{"formula": "Y₂ScAg", "sg": "P4/mmm, #123", "xc": "DFT-r2SCAN", "E_above_hull [meV atom⁻¹]": 58, "cohesion energy [eV atom⁻¹]": 3.89, "D(E_F) [per eV per atom]": 0.95, "band-structure Sommerfeld coefficient γ_band [mJ/(mol K²)]": 8.96, "theoretical density [g/cc]": 5.12}
{"formula": "YIn₂Ga", "sg": "P4/mmm, #123", "xc": "DFT-r2SCAN", "E_above_hull [meV atom⁻¹]": 47, "cohesion energy [eV atom⁻¹]": 3.45, "D(E_F) [per eV per atom]": 0.44, "band-structure Sommerfeld coefficient γ_band [mJ/(mol K²)]": 4.16, "theoretical density [g/cc]": 7.06}
{"formula": "Zr₄ZnGeC₂", "sg": "P-6m2, #187", "xc": "DFT-r2SCAN", "E_above_hull [meV atom⁻¹]": 123, "cohesion energy [eV atom⁻¹]": 6.16, "D(E_F) [per eV per atom]": 0.50, "band-structure Sommerfeld coefficient γ_band [mJ/(mol K²)]": 9.44, "theoretical density [g/cc]": 6.50}
{"formula": "V₂Mn₄Zn₃C₃", "sg": "C2/c, #15", "xc": "DFT-r2SCAN", "E_above_hull [meV atom⁻¹]": 88, "cohesion energy [eV atom⁻¹]": 4.32, "D(E_F) [per eV per atom]": 0.44, "band-structure Sommerfeld coefficient γ_band [mJ/(mol K²)]": 12.5, "theoretical density [g/cc]": 6.60}
{"formula": "MgAg₂Ga₃", "sg": "Pmc2₁, #26", "xc": "DFT-r2SCAN", "E_above_hull [meV atom⁻¹]": 94, "cohesion energy [eV atom⁻¹]": 2.65, "D(E_F) [per eV per atom]": 0.30, "band-structure Sommerfeld coefficient γ_band [mJ/(mol K²)]": 4.32, "theoretical density [g/cc]": 7.02}
{"formula": "La2Ag4InGa3", "sg": "P-4m2", "xc": "DFT-r2SCAN", "E_above_hull [meV atom⁻¹]": 59, "cohesion energy [eV atom⁻¹]": 3.44, "D(E_F) [per eV per atom]": 0.62, "band-structure Sommerfeld coefficient γ_band [mJ/(mol K²)]": 14.6, "theoretical density [g/cc]": 7.82}
{"formula": "ZrFe₆Ge₄", "sg": "R-3m, #166", "xc": "DFT-r2SCAN", "E_above_hull [meV atom⁻¹]": 4, "cohesion energy [eV atom⁻¹]": 4.69, "D(E_F) [per eV per atom]": 0.35, "band-structure Sommerfeld coefficient γ_band [mJ/(mol K²)]": 9.0, "theoretical density [g/cc]": 7.92}
{"formula": "BaCuAgGe2", "sg": "I-4m2", "xc": "DFT-r2SCAN", "E_above_hull [meV atom⁻¹]": 64, "cohesion energy [eV atom⁻¹]": 3.63, "D(E_F) [per eV per atom]": 0.36, "band-structure Sommerfeld coefficient γ_band [mJ/(mol K²)]": 4.25, "theoretical density [g/cc]": 7.00}